When VSi (P213) is calculated with HSE12s, the unit-cell volume (8 atoms) is 102.1 Å³.
When Sn4C3Ge (Amm2) is calculated with GGA-PBE, the unit-cell volume (Z = 2) is 312.6 Å³.
When ZrTaAg (P4/nmm) is calculated with GGA-PBEsol, the unit-cell volume (6 atoms) is 111.8 Å³ and the volume per atom is 18.64 Å³.
When ordered CaS0.5Se0.5 (R-3m) is calculated with GGA-PBEsol, the unit-cell volume (hexagonal axes) is 286.2 Å³ and the number of atoms in the cell is 12.
When LaIn6 (P4/nbm) is calculated with GGA-PBEsol, the unit-cell volume (Z = 2) is 366.0 Å³.
When ScGaRb2O4 (P2/m) is calculated with r²SCAN, the unit-cell volume (8 atoms) is 111.1 Å³ and the volume per atom is 13.89 Å³.
We ran MACE-MPA-0 (machine-learned potential) on NbBiBa2O6 (Amm2) and found that its unit-cell volume (20 atoms) is 345.8 Å³.
When CoPbCsH6 (Cm) is calculated with GGA-PBEsol, the unit-cell volume (18 atoms) is 246.4 Å³.
When SnMo2Ge (R3m) is calculated with GGA-PBEsol, the unit-cell volume (hexagonal axes) is 201.5 Å³ and the number of formula units Z is 3.
When Be4HgS3Se2 (Imm2) is calculated with GGA-PBEsol, the unit-cell volume (Z = 2) is 343.9 Å³ and the volume per atom is 17.19 Å³.
When PtNi (R-3m) is calculated with DFT-LDA, the unit-cell volume (hexagonal axes, 6 atoms) is 76.44 Å³.
We ran HSE on A15 PdTi3 and found that its unit-cell volume (8 atoms) is 127.5 Å³.
We ran HSE on CdHgSiSe4 (I-4) and found that its unit-cell volume is 373.7 Å³, its number of formula units Z is 2 and its volume per atom is 26.69 Å³.
We ran GGA-PBE on Ti2NaO3 (P-3m1) and found that its unit-cell volume is 63.20 Å³ and its number of atoms in the cell is 6.
We ran r²SCAN+rVV10 on Na2CaUTe4 (P2/m) and found that its unit-cell volume is 255.0 Å³ and its number of atoms in the cell is 8.
When PbPd5 (R32) is calculated with HSE, the unit-cell volume (hexagonal axes) is 290.6 Å³ and the number of atoms in the cell is 18.